Computed values

compound & symmetry & case & method & result \\
\hline
Sr₂PdPt₃Al₄ & P4̄m2 & - & DFT-r2SCAN & L* (CIELAB colour) 84; CIELAB a* (+ red, − green) -2; yellowness (b*) 5; chroma C* 5 \\
La4CuAu2Sb8 & I-42m & - & r2SCAN+rVV10 & principal component of the electric field gradient at the lanthanum site 1.47 ×10²¹ V/m²; lanthanum electric field gradient (EFG) asymmetry parameter 0.84; La quadrupolar coupling constant C_Q (absolute value) 7.34 MHz; highest La NQR frequency 1.46 MHz; principal component of the electric field gradient at the copper site -0.79 ×10²¹ V/m²; copper electric field gradient (EFG) asymmetry parameter 0.00 \\
rock-salt LuN(100)/cubic C(100) interface & - & - & r2SCAN+rVV10 & smallest cross-interface atomic separation 1.32 Å \\
K₂TlInCl₈ & I4̄ & pressure: 1 GPa & DFT-PBEsol & frequency of the lowest Γ-point optical mode (negative values denote imaginary frequencies) 34.49 cm⁻¹; direction-averaged optical dielectric constant 3.114; direction-averaged n(0) 1.765; extraordinary minus ordinary refractive index -0.010 \\
KZnPuTe3 & Cmcm & - & r2SCAN+rVV10 & computed VBM–CBM gap 0.4 eV \\
Fr₂SnAt₂Cl₂ & I4/mmm & - & r2SCAN shifted to the HSE06 gap with spin–orbit coupling & computed optical absorption onset relative to E_g 0.00 eV; direct absorption edge (α = 10 μm⁻¹) 2.87 eV; direct optical absorption coefficient α at λ = 589 nm 4.8 per μm; ideal PCE at 0.5 μm absorber thickness (direct transitions only) 27.8 % \\
Ti5Al11 & P4mm & - & DFT-r2SCAN & interband ε_2 at 3 eV 17; interband ε_2 at 5 eV 15 \\
NaSr₃BiO₆ & R3̄c & electrons as charge carriers & HSE06 with spin–orbit coupling & thermoelectric power at 600 K and a carrier density of 1e+18 cm⁻³ -488 μV K⁻¹; thermoelectric power at 600 K and a carrier density of 1e+19 cm⁻³ -292 μV K⁻¹; thermoelectric power at 600 K and a carrier density of 1e+20 cm⁻³ -121 μV K⁻¹ \\